DFT results

Q: What does r2SCAN+U give for CsMnF4 (No. 85)?
A: The vib. entropy (50 K) is 27.0 J/(mol K), the vib. entropy (100 K) is 68.4 J/(mol K), the vib. entropy (200 K) is 135.6 J/(mol K), the vib. entropy (298 K) is 184.2 J/(mol K), the vib. entropy (600 K) is 280.2 J/(mol K) and the vib. entropy (1000 K) is 355.2 J/(mol K).

Q: What does r2SCAN+rVV10 give for SrI2-type EuI2?
A: The vib. entropy (50 K) is 39.3 J/(mol K), the vib. entropy (100 K) is 81.6 J/(mol K), the vib. entropy (200 K) is 130.5 J/(mol K), the vib. entropy (298 K) is 159.9 J/(mol K), the vib. entropy (600 K) is 212.1 J/(mol K) and the vib. entropy (1000 K) is 250.2 J/(mol K).

Task: estimate the DFT (r2SCAN) result for AgRhSnS4 (Imma).
Answer: vib. entropy (50 K) 21.0 J/(mol K), vib. entropy (100 K) 63.0 J/(mol K), vib. entropy (200 K) 142.1 J/(mol K), vib. entropy (298 K) 201.6 J/(mol K), vib. entropy (600 K) 316.4 J/(mol K) and vib. entropy (1000 K) 403.9 J/(mol K)

Q: What does r2SCAN+rVV10 give for Rb2MoO2S2 (C2/c)?
A: The vib. entropy (50 K) is 39.9 J/(mol K), the vib. entropy (100 K) is 97.3 J/(mol K), the vib. entropy (200 K) is 179.9 J/(mol K), the vib. entropy (298 K) is 236.6 J/(mol K), the vib. entropy (600 K) is 347.9 J/(mol K) and the vib. entropy (1000 K) is 434.7 J/(mol K).

Q: What does DFT (r2SCAN) give for Ca3TeO6 (R-3)?
A: The vib. entropy (50 K) is 7 J/(mol K), the vib. entropy (100 K) is 36 J/(mol K), the vib. entropy (200 K) is 113 J/(mol K), the vib. entropy (298 K) is 182 J/(mol K), the vib. entropy (600 K) is 332 J/(mol K) and the vib. entropy (1000 K) is 454 J/(mol K).

Task: estimate the r2SCAN+U+rVV10 result for α-FeC2O4·2H2O.
Answer: vib. entropy (50 K) 14 J/(mol K), vib. entropy (100 K) 47 J/(mol K), vib. entropy (200 K) 117 J/(mol K), vib. entropy (298 K) 177 J/(mol K), vib. entropy (600 K) 318 J/(mol K) and vib. entropy (1000 K) 447 J/(mol K)

Task: estimate the DFT (r2SCAN) result for AgNi2VS4 (No. 111).
Answer: vib. entropy (50 K) 37.6 J/(mol K), vib. entropy (100 K) 88.8 J/(mol K), vib. entropy (200 K) 179.2 J/(mol K), vib. entropy (298 K) 245.6 J/(mol K), vib. entropy (600 K) 376.8 J/(mol K) and vib. entropy (1000 K) 476.8 J/(mol K)

Task: estimate the r2SCAN+U+rVV10 result for NiSb2F12 (No. 2).
Answer: vib. entropy (50 K) 32 J/(mol K), vib. entropy (100 K) 102 J/(mol K), vib. entropy (200 K) 240 J/(mol K), vib. entropy (298 K) 350 J/(mol K), vib. entropy (600 K) 580 J/(mol K) and vib. entropy (1000 K) 764 J/(mol K)

Q: What does DFT (r2SCAN) give for Mg2PSe (No. 160)?
A: The vib. entropy (50 K) is 8.8 J/(mol K), the vib. entropy (100 K) is 34.8 J/(mol K), the vib. entropy (200 K) is 83.6 J/(mol K), the vib. entropy (298 K) is 118.4 J/(mol K), the vib. entropy (600 K) is 184.8 J/(mol K) and the vib. entropy (1000 K) is 235.2 J/(mol K).

Task: estimate the DFT (r2SCAN) result for Sr2Cu2O5 (No. 55).
Answer: vib. entropy (50 K) 11.7 J/(mol K), vib. entropy (100 K) 53.1 J/(mol K), vib. entropy (200 K) 140.4 J/(mol K), vib. entropy (298 K) 210.6 J/(mol K), vib. entropy (600 K) 352.8 J/(mol K) and vib. entropy (1000 K) 464.4 J/(mol K)

Q: What does r2SCAN+rVV10 give for hexagonal Sb2Te (No. 164)?
A: The vib. entropy (50 K) is 27.6 J/(mol K), the vib. entropy (100 K) is 65.1 J/(mol K), the vib. entropy (200 K) is 112.5 J/(mol K), the vib. entropy (298 K) is 141.3 J/(mol K), the vib. entropy (600 K) is 193.2 J/(mol K) and the vib. entropy (1000 K) is 231.3 J/(mol K).

Task: estimate the r2SCAN+U result for MgNi2O3 (No. 71).
Answer: vib. entropy (50 K) 1.8 J/(mol K), vib. entropy (100 K) 15.0 J/(mol K), vib. entropy (200 K) 58.8 J/(mol K), vib. entropy (298 K) 100.2 J/(mol K), vib. entropy (600 K) 192.0 J/(mol K) and vib. entropy (1000 K) 265.2 J/(mol K)

Task: estimate the r2SCAN+rVV10 result for K2ZnTe2 (No. 72).
Answer: vib. entropy (50 K) 41.0 J/(mol K), vib. entropy (100 K) 100.5 J/(mol K), vib. entropy (200 K) 178.0 J/(mol K), vib. entropy (298 K) 226.0 J/(mol K), vib. entropy (600 K) 312.0 J/(mol K) and vib. entropy (1000 K) 375.5 J/(mol K)

Q: What does DFT (r2SCAN) give for SrHg2O2Cl2 (No. 14)?
A: The vib. entropy (50 K) is 41.3 J/(mol K), the vib. entropy (100 K) is 101.5 J/(mol K), the vib. entropy (200 K) is 189.0 J/(mol K), the vib. entropy (298 K) is 249.2 J/(mol K), the vib. entropy (600 K) is 364.0 J/(mol K) and the vib. entropy (1000 K) is 451.5 J/(mol K).

Q: What does r2SCAN+U give for V5O12 (No. 5)?
A: The vib. entropy (50 K) is 36 J/(mol K), the vib. entropy (100 K) is 99 J/(mol K), the vib. entropy (200 K) is 230 J/(mol K), the vib. entropy (298 K) is 338 J/(mol K), the vib. entropy (600 K) is 581 J/(mol K) and the vib. entropy (1000 K) is 782 J/(mol K).

Q: What does r2SCAN+rVV10 give for AcPaS4 (No. 123)?
A: The vib. entropy (50 K) is 24.0 J/(mol K), the vib. entropy (100 K) is 69.0 J/(mol K), the vib. entropy (200 K) is 145.8 J/(mol K), the vib. entropy (298 K) is 199.2 J/(mol K), the vib. entropy (600 K) is 300.0 J/(mol K) and the vib. entropy (1000 K) is 375.6 J/(mol K).

Q: What does r2SCAN+rVV10 give for HfSnS4 (No. 10)?
A: The vib. entropy (50 K) is 25.8 J/(mol K), the vib. entropy (100 K) is 64.2 J/(mol K), the vib. entropy (200 K) is 135.0 J/(mol K), the vib. entropy (298 K) is 187.2 J/(mol K), the vib. entropy (600 K) is 286.2 J/(mol K) and the vib. entropy (1000 K) is 361.8 J/(mol K).

Q: What does DFT (r2SCAN) give for Zr2O(AsO4)2 (No. 12)?
A: The vib. entropy (50 K) is 17 J/(mol K), the vib. entropy (100 K) is 64 J/(mol K), the vib. entropy (200 K) is 162 J/(mol K), the vib. entropy (298 K) is 247 J/(mol K), the vib. entropy (600 K) is 434 J/(mol K) and the vib. entropy (1000 K) is 589 J/(mol K).

Q: What does r2SCAN+U give for orthorhombic HoFeO3?
A: The vib. entropy (50 K) is 7.0 J/(mol K), the vib. entropy (100 K) is 25.0 J/(mol K), the vib. entropy (200 K) is 66.0 J/(mol K), the vib. entropy (298 K) is 101.5 J/(mol K), the vib. entropy (600 K) is 178.0 J/(mol K) and the vib. entropy (1000 K) is 239.0 J/(mol K).

Q: What does DFT (r2SCAN) give for β-Sn2P2O7?
A: The vib. entropy (50 K) is 35 J/(mol K), the vib. entropy (100 K) is 86 J/(mol K), the vib. entropy (200 K) is 170 J/(mol K), the vib. entropy (298 K) is 239 J/(mol K), the vib. entropy (600 K) is 388 J/(mol K) and the vib. entropy (1000 K) is 517 J/(mol K).

Q: What does r2SCAN+U give for Sr8V6O19 (C2)?
A: The vib. entropy (50 K) is 43 J/(mol K), the vib. entropy (100 K) is 182 J/(mol K), the vib. entropy (200 K) is 478 J/(mol K), the vib. entropy (298 K) is 723 J/(mol K), the vib. entropy (600 K) is 1231 J/(mol K) and the vib. entropy (1000 K) is 1637 J/(mol K).

Q: What does r2SCAN+rVV10 give for InAlSb2 (R3m)?
A: The vib. entropy (50 K) is 26.0 J/(mol K), the vib. entropy (100 K) is 61.6 J/(mol K), the vib. entropy (200 K) is 115.6 J/(mol K), the vib. entropy (298 K) is 152.0 J/(mol K), the vib. entropy (600 K) is 219.6 J/(mol K) and the vib. entropy (1000 K) is 270.0 J/(mol K).

Task: estimate the r2SCAN+U result for ScVSbO6 (C2/c).
Answer: vib. entropy (50 K) 5.4 J/(mol K), vib. entropy (100 K) 27.9 J/(mol K), vib. entropy (200 K) 88.2 J/(mol K), vib. entropy (298 K) 145.8 J/(mol K), vib. entropy (600 K) 278.1 J/(mol K) and vib. entropy (1000 K) 386.1 J/(mol K)

Task: estimate the r2SCAN+rVV10 result for C3H6LiO7P (No. 2).
Answer: vib. entropy (50 K) 20 J/(mol K), vib. entropy (100 K) 63 J/(mol K), vib. entropy (200 K) 146 J/(mol K), vib. entropy (298 K) 218 J/(mol K), vib. entropy (600 K) 401 J/(mol K) and vib. entropy (1000 K) 578 J/(mol K)